First-principles data

Zr6SnBi2 in P-62m / r2SCAN / mean Zr Bader volume: 19.4 Å³ / mean Sn Bader volume: 29.4 Å³ / mean Bi Bader volume: 33.7 Å³
FrTlS in Pnma / r2SCAN+rVV10 / mean Fr Bader volume: 42.1 Å³ / mean Tl Bader volume: 34.5 Å³ / mean S Bader volume: 32.5 Å³
NaPbAcCl6 in P4_2nm / r2SCAN+rVV10 / mean Na Bader volume: 9.3 Å³ / mean Pb Bader volume: 24.4 Å³ / mean Ac Bader volume: 25.0 Å³ / mean Cl Bader volume: 37.2 Å³
Th2Zn17-type Pr2Fe17 in R-3m / r2SCAN / mean Pr Bader volume: 19.2 Å³ / mean Fe Bader volume: 13.7 Å³
Pr4Mn2As5 in P-3m1 / r2SCAN / mean Pr Bader volume: 21.5 Å³ / mean Mn Bader volume: 15.0 Å³ / mean As Bader volume: 32.6 Å³
V6FeCo in I4/mmm / r2SCAN / mean V Bader volume: 11.8 Å³ / mean Fe Bader volume: 14.8 Å³ / mean Co Bader volume: 14.9 Å³
SrAu2In4 in Cmmm / r2SCAN / mean Sr Bader volume: 20.3 Å³ / mean Au Bader volume: 29.3 Å³ / mean In Bader volume: 24.1 Å³
Zn2NiF6 in C2/m / r2SCAN+U / mean Zn Bader volume: 8.9 Å³ / mean Ni Bader volume: 10.1 Å³ / mean F Bader volume: 13.4 Å³
Zr5NbRu6 in Immm / r2SCAN / mean Zr Bader volume: 12.9 Å³ / mean Nb Bader volume: 14.1 Å³ / mean Ru Bader volume: 20.9 Å³
Bi3Te2Se in P-3m1 / r2SCAN+rVV10 / mean Bi Bader volume: 29.7 Å³ / mean Te Bader volume: 38.2 Å³ / mean Se Bader volume: 33.7 Å³
La4Sn5Ge2 in P2/m / r2SCAN / mean La Bader volume: 24.7 Å³ / mean Sn Bader volume: 32.6 Å³ / mean Ge Bader volume: 26.2 Å³
MnNiAs in F-43m / r2SCAN / mean Mn Bader volume: 11.6 Å³ / mean Ni Bader volume: 12.7 Å³ / mean As Bader volume: 19.8 Å³
CsLiHgCl4 in P2_1/m / r2SCAN+rVV10 / mean Cs Bader volume: 36.5 Å³ / mean Li Bader volume: 3.8 Å³ / mean Hg Bader volume: 23.5 Å³ / mean Cl Bader volume: 33.0 Å³
Ti4Zn5Ga2 in P2/m / r2SCAN / mean Ti Bader volume: 12.1 Å³ / mean Zn Bader volume: 17.1 Å³ / mean Ga Bader volume: 17.8 Å³
Pd4Pt4Al in I4/mmm / r2SCAN / mean Pd Bader volume: 14.8 Å³ / mean Pt Bader volume: 17.4 Å³ / mean Al Bader volume: 5.2 Å³
Cu2CrO4 in I4_1/amd / r2SCAN+U / mean Cu Bader volume: 9.1 Å³ / mean Cr Bader volume: 8.2 Å³ / mean O Bader volume: 11.9 Å³
Tb2Fe2Si2C in C2/m / r2SCAN / mean Tb Bader volume: 16.2 Å³ / mean Fe Bader volume: 13.3 Å³ / mean Si Bader volume: 19.2 Å³ / mean C Bader volume: 12.9 Å³
GeSbSe in Pnna / r2SCAN+rVV10 / mean Ge Bader volume: 20.0 Å³ / mean Sb Bader volume: 33.0 Å³ / mean Se Bader volume: 36.1 Å³
MgPtAu4 in C2/c / r2SCAN / mean Mg Bader volume: 5.5 Å³ / mean Pt Bader volume: 19.2 Å³ / mean Au Bader volume: 19.2 Å³
CsRb2IrCl6 in Pmmn / r2SCAN+rVV10 / mean Cs Bader volume: 37.2 Å³ / mean Rb Bader volume: 27.8 Å³ / mean Ir Bader volume: 14.8 Å³ / mean Cl Bader volume: 30.5 Å³
TaV2Mn3 in P4/mmm / r2SCAN / mean Ta Bader volume: 17.2 Å³ / mean V Bader volume: 11.5 Å³ / mean Mn Bader volume: 14.5 Å³
Ho2Fe3Si5 in P4/mnc / r2SCAN / mean Ho Bader volume: 14.7 Å³ / mean Fe Bader volume: 12.7 Å³ / mean Si Bader volume: 15.3 Å³
Cs3RbCd2Cl8 in P-3m1 / r2SCAN+rVV10 / mean Cs Bader volume: 42.8 Å³ / mean Rb Bader volume: 25.1 Å³ / mean Cd Bader volume: 20.2 Å³ / mean Cl Bader volume: 38.5 Å³
Y4Mo2Al3C3 in C2/c / r2SCAN / mean Y Bader volume: 15.2 Å³ / mean Mo Bader volume: 17.4 Å³ / mean Al Bader volume: 24.6 Å³ / mean C Bader volume: 14.5 Å³
MgAgInGa in R3m / r2SCAN / mean Mg Bader volume: 7.2 Å³ / mean Ag Bader volume: 25.5 Å³ / mean In Bader volume: 27.8 Å³ / mean Ga Bader volume: 23.1 Å³
Ti5NbPt2 in P-4m2 / r2SCAN / mean Ti Bader volume: 11.6 Å³ / mean Nb Bader volume: 17.3 Å³ / mean Pt Bader volume: 26.9 Å³
Cs2MgHF3 in Immm / r2SCAN / mean Cs Bader volume: 33.2 Å³ / mean Mg Bader volume: 5.2 Å³ / mean H Bader volume: 12.8 Å³ / mean F Bader volume: 15.3 Å³
SrMg5Sb4 in P-3m1 / r2SCAN+rVV10 / mean Sr Bader volume: 20.7 Å³ / mean Mg Bader volume: 7.6 Å³ / mean Sb Bader volume: 55.2 Å³
C10H9BrO2 in P-1 / r2SCAN+rVV10 / mean C Bader volume: 10.0 Å³ / mean H Bader volume: 5.6 Å³ / mean O Bader volume: 16.6 Å³ / mean Br Bader volume: 34.2 Å³
NiAs-type cobalt(II) sulfide in P6_3/mmc / r2SCAN / mean Co Bader volume: 9.5 Å³ / mean S Bader volume: 16.7 Å³
Y3Ir2In3 in P-62m / r2SCAN / mean Y Bader volume: 15.3 Å³ / mean Ir Bader volume: 27.9 Å³ / mean In Bader volume: 27.1 Å³
LuPdGa2 in Cmcm / r2SCAN / mean Lu Bader volume: 14.9 Å³ / mean Pd Bader volume: 21.0 Å³ / mean Ga Bader volume: 17.3 Å³